compound, symmetry, method, result
Ga2Te2Se, "Cc, monoclinic", r2SCAN+rVV10, volume of the unit cell 574.4 Å³; number of formula units Z 4
SnV2CS2, "P-3m1, trigonal", PBEsol, unit-cell volume 88.80 Å³; number of formula units Z 1
Ag2CuVTe4, P-42m, r2SCAN, unit cell volume 242.0 Å³; number of atoms in the cell 8
Pb2SeS, P4mm, vdW-DF, unit-cell volume 123.4 Å³; number of formula units Z 1
B2 PdAl, "Pm-3m, cubic", r2SCAN+rVV10, unit cell volume (2 atoms) 28.20 Å³; volume per atom 14.10 Å³
HfMoO4, "P2_1/c, monoclinic", r2SCAN+rVV10, volume of the unit cell 280.3 Å³; number of atoms in the cell 24
La7Mg3Rh2, "Cm, monoclinic", r2SCAN, unit-cell volume 1443 Å³; number of formula units Z 4; volume per atom 30.06 Å³
Cd5S4Se, Imm2, r2SCAN, cell volume (20 atoms) 522.1 Å³; volume per atom 26.11 Å³
TaNb2C3, "Immm, orthorhombic", PBEsol, conventional cell volume 131.7 Å³; number of formula units Z 2
TaMoSe4, "P-6m2, hexagonal", PBE+D3(BJ), volume of the unit cell (Z = 1) 123.4 Å³; volume per atom 20.56 Å³
La2Pd3Al2, Cmcm, r2SCAN, cell volume 598.6 Å³; number of formula units Z 4; volume per atom 21.38 Å³
UCu4Al8, "I4/mmm, tetragonal", r2SCAN, cell volume V (Z = 2) 392.1 Å³
V3Ni9Cu2Zn2, P21/m, r2SCAN, cell volume V 359.0 Å³; number of atoms in the cell 32
Pd4Au3Al, "I4/mmm, tetragonal", r2SCAN, unit-cell volume (16 atoms) 250.9 Å³
InHgBi2Sb2, "Pm, monoclinic", LDA, volume of the unit cell 171.5 Å³; number of atoms in the cell 6
Co2HfSi2, "I4/mmm, tetragonal", MACE-MPA-0 (machine-learned potential), cell volume 134.9 Å³; number of formula units Z 2